Computed values

According to r2SCAN+rVV10, Pb<sub>2</sub>ThCl<sub>8</sub> (space group Cm) has a convex hull distance ΔE<sub>hull</sub> of 40 meV atom⁻¹, an E<sub>coh</sub> of 4.03 eV atom⁻¹, a theoretical density of 5.22 g/cm³ and an E<sub>form</sub> (SOC) of -1.874 eV atom⁻¹.